{"formula": "Ni₂W₃Cl₁₄", "sg": "No. 2", "case": "u: 6.0", "xc": "the RPA on the spins' coupling (on r²SCAN+U's orbitals)", "lead of parallel spins by the RPA [meV per magnetic atom]": -153}
{"formula": "inverse spinel NiFe₂O₄", "sg": "No. 91", "xc": "the RPA on the spins' coupling (on r²SCAN+U's orbitals)", "lead of parallel spins by the RPA [meV per magnetic atom]": -205}